{"formula": "yttrium gold oxide (YAuO2)", "sg": "P6_3/mmc, #194", "case": "ε_biax = -0.5% in the (0001) plane", "xc": "GLLB-SC", "theoretical E_gap [eV]": 4.69}
{"formula": "BaV2O2F8", "sg": "P-1, #2", "xc": "HSE06", "theoretical E_gap [eV]": 5.63}
{"formula": "alpha-GeSe", "sg": "Pnma, #62", "xc": "HSE06", "theoretical E_gap [eV]": 1.10, "measured": "band gap = 1.16 eV (orthorhombic)"}
{"formula": "strontium gold oxide (Sr6Au2O)", "sg": "P2_1/c, #14", "xc": "HSE06", "theoretical E_gap [eV]": 0.00}
{"formula": "intermetallic PtZn8", "sg": "I4/mmm, #139", "xc": "HSE06", "theoretical E_gap [eV]": 0.00}
{"formula": "tungsten sulfide (WS2)", "case": "2D sheet", "xc": "HSE06", "theoretical E_gap [eV]": 2.25}
{"formula": "Zr2Te3SeCl4", "sg": "Cm, #8", "case": "+1.5% [100]/[010] shear strain", "xc": "HSE06", "remark": "doubtful: two programs disagree under PBEsol", "theoretical E_gap [eV]": 1.74}
{"formula": "ordered AlTeBr0.25Cl0.25I0.5", "sg": "P1, #1", "xc": "HSE06+D3", "theoretical E_gap [eV]": 2.69}